DFT results

Calculations on Ir4Hf3Sc (Pmmm) with r²SCAN yield a L* (CIELAB colour) of 74, a CIE 1976 a* coordinate of 5, a colour coordinate b* of 3 and a CIELAB chroma of 6.
Calculations on a random solid solution of La(RhxCo1−x)2Ge2 (x = 0.75) (I4/mmm) with r²SCAN yield an average volume per atom of 18 Å³ per atom.
With r²SCAN, we obtain for Al2In4AsPSb4 (C2) (at a pressure of 1 GPa) (remark: without LO-TO splitting) a highest phonon wavenumber at q = 0 (without LO–TO splitting) of 348 cm^-1.
Calculations on Pb on Hf's site in HfO2 (Pca21) with DD-RSH-CAM yield a (0/2-) thermodynamic transition level above the valence band edge of 3.68 eV and a (0/2-) thermodynamic transition level below the conduction band edge of 3.50 eV.